DFT results

Compound  Space group  Case  Theory  Remark  Result
RuSe2  Pa-3  (110) surface, ending in Se over Ru2Se2  r2SCAN  -  filled surface-state position with respect to the VB maximum 0.32 eV; direction-averaged surface stress (tensile positive) 0.3 N/m
orthorhombic NbTa2O7F(120) surface  Cmmm  O-terminated, with TaO beneath  r2SCAN  -  filled surface-state position with respect to the VB maximum 0.33 eV; direction-averaged surface stress (tensile positive) 2.0 N/m
monoclinic C12H10MgO5S(021) surface  C2/c  terminated by 2 H, with a half-occupied layer of H2O2 and C2HO beneath  r2SCAN+rVV10  -  filled surface-state position with respect to the VB maximum 0.40 eV; direction-averaged surface stress (tensile positive) 0.1 N/m
orthorhombic Tm2SrO4(100) surface  Pnma  terminated by a half-occupied layer of Sr, with O beneath  r2SCAN  4f levels left out  filled surface-state position with respect to the VB maximum 0.21 eV; lowest empty surface level below the bottom of the conduction band 1.57 eV; direction-averaged surface stress (tensile positive) 0.2 N/m
rhombohedral perovskite AlLaO3(10-14) surface  -  O-terminated, with LaAlO beneath  r2SCAN  -  filled surface-state position with respect to the VB maximum 0.28 eV; direction-averaged surface stress (tensile positive) 1.5 N/m
NiRuF6  R-3  (0001) surface, ending in half a plane of Ni over 3 F  r2SCAN+U  -  filled surface-state position with respect to the VB maximum 0.36 eV; direction-averaged surface stress (tensile positive) -1.2 N/m
C8H10Cl2MnN4O2  C2/c  (010) surface, ending in 2 Cl over 4 H (out of C2H4N2), 2 H, 2 O (out of MnC2H2O2), MnC2H2 (out of MnC2H2O2), C2N2 (out of C2H4N2) and 2 C  r2SCAN+rVV10  -  filled surface-state position with respect to the VB maximum 0.67 eV; direction-averaged surface stress (tensile positive) 0.1 N/m
monoclinic SnMn2Sr2O8(31-1) surface  C2/m  terminated by 2 O, with Mn beneath  r2SCAN+U  -  filled surface-state position with respect to the VB maximum 0.38 eV; direction-averaged surface stress (tensile positive) 0.7 N/m